DFT results

| Compound | Symmetry | System | Method | Remark | Result |
|---|---|---|---|---|---|
| Sc3Pt3Al8 | C2/m | - | DFT-r2SCAN | - | Im ε_inter at ħω = 3 eV 16; Im ε_inter at ħω = 5 eV 8.7 |
| ruthenium(IV) oxide (RuO2) | C2/m | (100) face, 13.8 Å film | r2SCAN+rVV10 | - | density of electronic states g(E) within roughly 0.2 eV on either side of the Fermi level 0.556 states/eV per atom |
| GeTeSe | Immm | - | r2SCAN+rVV10 | - | (ρλ)_max (worst transport axis) 102 ×10⁻¹⁶ Ω m² |
| non-crystalline 56SnO2–44ZnO (mol%) | - | - | DFT-r2SCAN | a learned potential made the glass | εs 14.642 |
| Y5Rh4Ge10 | P4/mbm | - | DFT-r2SCAN | - | principal EFG component Vzz at the Rh site -4.03 ×10²¹ V/m²; Rh quadrupolar asymmetry parameter ηQ 0.65 |
| K2MnCl5 | I4mm | - | r2SCAN+U+rVV10 shifted to the HSE06 gap | - | refractive index perpendicular to the c axis at 589 nm 2.61; refractive index at 589 nm for light polarized along c 2.00 |
| cobalt chromate (CoCrO4) | Cmcm | - | r2SCAN+U shifted to the HSE06 gap | - | calculated absorption onset relative to the band gap 0.01 eV; direct absorption edge (α = 10 μm⁻¹) 2.98 eV; direct optical absorption coefficient α at λ = 589 nm 0.00 per μm; ideal PCE at 0.5 μm absorber thickness (direct transitions only) 10.1 % |
| Ho2Ni2In | Cmmm | - | DFT-r2SCAN | - | real dielectric function ε1(633 nm) -6.3; dielectric loss factor ε″ at 633 nm wavelength 16 |
| Y12Ni6Ge | Im-3 | - | DFT-r2SCAN | - | net magnetic moment μ 0.08 Bohr magnetons per atom |
| CeNi2Al3 | P6/mmm | - | DFT-r2SCAN | - | maximum integrated spin magnetization within an atomic sphere 0.58 μB |
| MgAl2B28 | P1 | - | DFT-HSE06 | - | calculated lowest direct bandgap 1.53 eV |
| NiAu | R-3m | - | TPSS | - | net magnetic moment μ 0.22 Bohr magnetons per atom |